Computed values

At the r²SCAN+rVV10 level, Ag (Pm-3n) shows a unit-cell volume of 139.8 Å³ and a number of atoms in the cell of 8.

According to DFT (r2SCAN), Hf2Pd4Cu3 (C2/m) has a unit cell volume of 268.4 Å³, a number of atoms in the cell of 18 and a volume per atom of 14.91 Å³.

According to DFT (r2SCAN), Al2 Ga1 N3 (No. 71) has a cell volume (12 atoms) of 103.5 Å³.

At the revPBE level, Na2 Nb1 O6 Ta1 (No. 123) shows a unit-cell volume of 127.8 Å³ and a number of atoms in the cell of 10.

According to hybrid DFT (HSE06), Au1 Cu4 Hf1 (No. 216) has a unit cell volume (24 atoms) of 334.3 Å³.

According to PET-OMat-S (machine-learned potential), Li1 O4 P1 Zn1 (No. 82) has a cell volume V of 172.2 Å³ and a number of formula units Z of 2.

At the hybrid DFT (HSE06) level, Al1 N2 Ti4 Zn1 (No. 187) shows a volume of the unit cell (Z = 1) of 103.3 Å³.

According to DFT (r2SCAN), Ca1 Ru1 Sb2 Te6 (No. 10) has a conventional cell volume of 2561 Å³, a number of atoms in the cell of 80 and a volume per atom of 32.01 Å³.

According to DFT-PBEsol, Co1 Mn3 Ni12 (No. 123) has a conventional cell volume of 171.4 Å³ and a number of atoms in the cell of 16.

At the r²SCAN+rVV10 level, Bi3 Li1 S5 (No. 12) shows a volume of the conventional unit cell of 860.0 Å³ and a number of atoms in the cell of 36.

At the HISS+SOC level, Ag1 Au2 In1 (No. 36) shows a cell volume of 295.8 Å³, a number of atoms in the cell of 16 and a volume per atom of 18.49 Å³.

At the DFT (r2SCAN) level, Zn2Ge2As3P (C2) shows a cell volume of 349.3 Å³ and a number of formula units Z of 2.

At the PET-OMat-S (machine-learned potential) level, RuSe2 (Pa-3) shows a conventional cell volume of 215.7 Å³, a number of formula units Z of 4 and a volume per atom of 17.97 Å³.

At the MACE-MPA-0 (machine-learned potential) level, Hf2 Nb1 S8 Zr1 (No. 115) shows a unit cell volume of 242.3 Å³, a number of formula units Z of 1 and a volume per atom of 20.19 Å³.

At the DFT (r2SCAN) level, As1 Rb1 Sn1 (No. 186) shows a volume of the conventional unit cell (Z = 2) of 202.4 Å³.

At the DFT-PBEsol level, Ca1 Ge1 O8 P2 (No. 15) shows a cell volume (48 atoms) of 555.0 Å³.

At the PET-OMAD-S (machine-learned potential) level, Sn2GeSeTe2 (P3m1) shows a unit-cell volume of 166.5 Å³ and a number of formula units Z of 1.

At the PET-OMAD-S (machine-learned potential) level, As1 Ba2 N1 Zn1 (No. 11) shows a cell volume V of 254.1 Å³ and a number of formula units Z of 2.

At the DFT-PBEsol level, Nb2 O8 Ti1 W1 (No. 6) shows a unit-cell volume of 134.3 Å³ and a number of formula units Z of 1.

According to PBE0, D024 TiPd$_{3}$ (No. 194) has a unit-cell volume of 234.7 Å³, a number of formula units Z of 4 and a volume per atom of 14.67 Å³.

At the DFT-PBEsol level, rocksalt ScP shows a volume of the unit cell of 144.5 Å³ and a number of formula units Z of 4.

At the DFT-PBEsol level, O3 Pb1 Zn2 (No. 71) shows a unit cell volume (12 atoms) of 150.2 Å³ and a volume per atom of 12.51 Å³.

According to PET-OMat-S (machine-learned potential), Au4 La1 Sr1 (No. 65) has a volume of the unit cell of 308.6 Å³ and a number of atoms in the cell of 12.

At the DFT (r2SCAN) level, Ru5Si3 (Pbam) shows a cell volume (16 atoms) of 205.8 Å³.